Simulation summary

ZrSi2 (space group Cmmm) | DFT-HSE06 (remark: doubtful: it includes the strain energy of another functional's geometry) | ΔE relative to Cmcm 106.9 meV/atom
BrI (space group Cmcm), optimized starting from the Cmc2_1 phase | PET-OMAD-S (machine-learned potential) (remark: doubtful: it includes the strain energy of another functional's geometry) | ΔE relative to Cmcm 0.10 meV/atom